DFT results

CsIF₆ (No. 166) by PBEsol → ΔE_f -2.04 eV per atom
Li6BiSb (P4/mmm), 1 + 1 superlattice by r²SCAN → ΔE_f -0.70 eV per atom